First-principles data

crystal & space group & functional & remark & result \\
\hline
cassiterite (tin(IV) oxide) & - & PW91 & - & unit cell volume (Z = 2) 75.53 Å³; volume per atom 12.59 Å³ \\
B35 iron monogermanide & - & r2SCAN meta-GGA & - & unit cell volume (Z = 3) 88.96 Å³ \\
rutile HfO2 & P42/mnm & GGA-PBE & - & unit cell volume 76.14 Å³; number of atoms in the cell 6; volume per atom 12.69 Å³ \\
BaGa2TiO6 & P1 & r2SCAN meta-GGA & - & unit cell volume (10 atoms) 145.4 Å³; volume per atom 14.54 Å³ \\
Lu2Se3 & Immm & GGA-PBEsol & - & unit cell volume 263.6 Å³; number of atoms in the cell 10; volume per atom 26.36 Å³ \\
NiAg3 intermetallic & I4/mmm & rMS-RPBEl & - & unit cell volume 123.8 Å³; number of formula units Z 2 \\
In2AlGaO6 (indium aluminum gallium oxide) & R3 & MACE-MPA-0 (machine-learned potential) & - & unit cell volume (hexagonal axes) 329.8 Å³; number of formula units Z 3 \\
MgZn6O7 & Imm2 & rigid-ion Morse (force field) & - & unit cell volume 328.2 Å³; number of formula units Z 2 \\
CsCu2Cl2I & P21/m & vdW-DF-cx & - & unit cell volume (12 atoms) 328.7 Å³ \\
Rb15Ag8Tb8CuCl48 & R3m & r²SCAN+rVV10 & - & unit cell volume (hexagonal axes) 7111 Å³; number of formula units Z 3 \\
MoWIn2O8 & P-1 & GGA-PBEsol & doubtful & unit cell volume (12 atoms) 144.6 Å³; volume per atom 12.05 Å³ \\
wurtzite GaN & P63mc & r2SCAN meta-GGA & - & unit cell volume (Z = 2) 45.74 Å³ \\
Ba2SrAs2 & P-3m1 & HSE06 hybrid DFT & - & unit cell volume 182.6 Å³; number of formula units Z 1 \\
KLi2FeO3 (potassium lithium iron oxide) & Cmcm & r2SCAN meta-GGA & - & unit cell volume 334.9 Å³; number of atoms in the cell 28 \\
Pd2In3 intermetallic & P-3m1 & HSE06 hybrid DFT & - & unit cell volume 100.0 Å³; number of formula units Z 1 \\
CdZnSiGeO6 & R3 & MACE-MPA-0 (machine-learned potential) & - & unit cell volume (hexagonal axes) 341.2 Å³; number of atoms in the cell 30 \\